Calculated properties

Within r2SCAN+U, Ca₂K₃NpO₆ (C2/m) is found to have a ΔHf of -2.76 eV per atom.
Ru2FeSi (Fm-3m) was studied in r²SCAN, where its magnetization M equals 1.02 μ_B/atom.
Within r2SCAN+rVV10 with HSE06 band edges, a N antisite on the B site (NB) in h-BN (under the most favorable growth conditions for the defect) (remark: further charges may be stable) is found to have a formation energy (EF = Eg/2) of 6.06 eV.
F₈HgNa₂Pb (P2/m) was studied in r²SCAN, where its energy spacing of the two uppermost valence bands equals 0.76 eV.
Cs₂Ge₃Te₈Zn (P2₁2₁2₁) was studied in RPBE (remark: it relaxed far from the starting structure), where its ΔHf equals -0.45 eV per atom.
Within r²SCAN, Hf₁₀In₆N (P3̄1m) is found to have an average volume per atom of 20.5 A^3/atom.
Within HSE, OS₆Sn₂Sr₂Zn (P4̄2₁m) is found to have a calculated minimum direct band gap of 3.26 eV. As measured, it has a band gap of 3.52 eV (tetragonal).
Within r2SCAN+SOC, electron carriers in AgK₂NbS₄ (Fddd) is found to have a S (600 K, doping 1e+18 cm⁻³) of -751 μV/K, a S (600 K, doping 1e+19 cm⁻³) of -552 μV/K, a S (600 K, doping 1e+20 cm⁻³) of -354 μV/K and a S (600 K, doping 1e+21 cm⁻³) of -156 μV/K.
Within r2SCAN+rVV10, C₁₃H₂₈N₂O₁₃ (P1) is found to have a calculated minimum direct band gap of 5.87 eV.
Within r2SCAN with HSE06 band edges, a F interstitial (Fᵢ) in F₆PdRb₂ (Fm3̄m) (under the most favorable growth conditions for the defect) is found to have a formation energy E_f of the defect with charge 0 for a Fermi level at the top of the valence band of 1.89 eV and a formation energy E_f of the defect with charge -1 for a Fermi level at the top of the valence band of 4.78 eV.
Ag₂CdGeSe₃Te (Cm) was studied in vdW-DF2, where its average volume per atom equals 31.6 A^3/atom.
Electrons in PtSe2 (R-3m) was studied in r2SCAN+SOC (remark: The undoped crystal's own electrons and holes change the coefficient by 10 μV/K or more up to 10¹⁸ per cm³ at 300 K, up to 10²⁰ at 600 K and up to 10²⁰ at 900 K, and the second set's often at heavier doping and lower temperature too. Those values hang on the gap, and on giving electrons and holes the same relaxation time. r2SCAN usually makes a gap too narrow. HSE06 gives these bands a gap of 0.46 eV), where its max. power factor/τ (T = 300 K) equals 31 ×10¹⁰ W/(m K² s), its max. power factor/τ (T = 600 K) equals 84 ×10¹⁰ W/(m K² s) and its max. power factor/τ (T = 900 K) equals 130 ×10¹⁰ W/(m K² s).
F₅GaZn (Immm) (under uniaxial strain of +3% in the [100] direction) was studied in HSE06+BSE, where its binding energy of the lowest Q = 0 exciton equals 1.286 eV and its real part of the complex refractive index at 589 nm with excitonic effects equals 1.534.
Co₂RhZr₆ (Immm) was studied in r²SCAN, where its lightness (L*) equals 80, its redness (a*) equals 1, its yellowness (b*) equals 2 and its C* equals 2.
Within r²SCAN, NbS (P6̄m2) (at T = 300 K) (remark: metallic, and in good metals electrons carry most of the heat; the lattice part leaves out scattering by electrons, so may be too high) is found to have an electron thermal conductivity ke at room temperature (WF law) of 40 W/m·K, a lattice thermal conductivity along the a axis of 23 W/m·K, a κph ∥ b of 23 W/m·K and a lattice thermal conductivity along the c axis of 36 W/m·K.
Sr(HSeO3)2 (P-1) was studied in r2SCAN+rVV10 shifted to the HSE06 gap, where its direct optical absorption onset E_onset at 1 μm⁻¹ equals 5.95 eV, its calculated offset of the absorption onset above the band gap equals 0.16 eV, its direct optical absorption onset E_onset at 10 μm⁻¹ equals 6.23 eV, its 589 nm absorption coefficient due to k-conserving transitions equals 0.00 per μm and its ideal solar cell efficiency for a 0.5 μm thick absorber with direct absorption only equals 0.0 %.
Within r²SCAN, Al₂Ga₂Mn₃ (C2/m) is found to have an average volume per atom of 14.1 A^3/atom.
Within r²SCAN, Co₂PtSb₆ (P3̄1m) is found to have a plasma frequency of 3.47 eV, an rms band velocity at the Fermi level of 4.58 ×10⁵ m/s, a ρλ of 19.6 ×10⁻¹⁶ Ω m², a min. plasma freq. of 3.24 eV, a largest principal plasma frequency of 3.89 eV and a resistivity–mean free path product along the best axis of 15.3 ×10⁻¹⁶ Ω m².
Electrons in HoWO4Cl (C2/m) was studied in HSE, where its max. power factor/τ (T = 300 K) equals 4.6 ×10¹⁰ W/(m K² s), its max. power factor/τ (T = 600 K) equals 12 ×10¹⁰ W/(m K² s) and its max. power factor/τ (T = 900 K) equals 18 ×10¹⁰ W/(m K² s).
ordered Hf₀.₂₅Ti₀.₇₅O₂ (Ia3̄) was studied in HSE, where its average volume per atom equals 9.9 A^3/atom.
A C vacancy defect (VC) in C₁₆H₆O₈Pb₂ (C2/m) (site multiplicity 4, Wyckoff letter i, coordinates 0.2, 0, 0.66) was studied in r2SCAN+rVV10 with HSE06 band edges (remark: further charges may be stable), where its zero-phonon transition energy for hole capture by the q = -1 defect equals 2.83 eV, its dFC (hole capture, initial charge state -1) equals 1.01 eV, its PL band maximum ħω_max for radiative capture of a VBM hole in charge state -1 equals 1.82 eV and its emission FWHM at room temperature for hole capture in charge state -1 equals 0.66 eV.
KLiZrTe3 (P21/m) was studied in r2SCAN+rVV10, where its energy above hull (E_hull) equals 1 meV atom⁻¹, its cohesive energy per atom equals 3.84 eV per atom, its D_calc equals 4.59 g cm⁻³ and its ΔEf with SOC equals -1.163 eV per atom.
Within r2SCAN+rVV10, Ba₃S₆ScY (R3̄c) is found to have an average volume per atom of 26.4 A^3/atom.
Within r²SCAN, the pentamolybdenum trisilicide/silicon(111) metal-semiconductor junction, with B segregation is found to have an interfacial energy σ of 1.36 J m-2.
The (100) facet of merwinite (Ca₃MgO₈Si₂) (terminated by O (out of CaO₂) over CaO (out of CaO₂) and Si, from the bulk band edges) was studied in r²SCAN, where its surface electron affinity χ equals 1.77 eV.
Within r²SCAN, AgO₃Pd₂ (P3̄m1) is found to have an ab-plane hole mass of 1.2 m_0 and a c-axis hole effective mass of 3.1 m_0.
AsO₁₆P₃Sc₂V₂ (Cm) (spin polarisation off) was studied in r²SCAN, where its a-axis lattice constant equals 14.74 Å, its unit-cell parameter b equals 5.432 Å, its c equals 7.985 Å, its D_calc equals 3.770 g cm⁻³ and its mean nearest-neighbour (NN) spacing equals 1.637 Å.
GeI₃Tl (Pnma) was studied in HSE, where its calculated minimum direct band gap equals 2.56 eV, its calculated band gap including spin-orbit coupling equals 2.29 eV and its calculated smallest same-k valence-to-conduction gap with SOC equals 2.38 eV.
A neutral Se vacancy defect (VSe) in cubic GaMo₄Se₈ (in the selenium-rich limit, 16e position at fractional coordinates 0.14, 0.14, 0.14) was studied in r²SCAN, where its formation enthalpy equals 3.20 eV.
Within HSE, RbMgCo2Br8 (P-1) is found to have a calculated minimum direct band gap of 0.42 eV.
Within r2SCAN+rVV10, amorphous ZrO₂-doped SiO₂ (6 mol% ZrO₂) (remark: a learned potential made the glass) is found to have a material density of 2.34 g cm⁻³.
Within HSE, O₅SSr₂ (C2/m) is found to have a calculated VBM–CBM gap of 4.54 eV.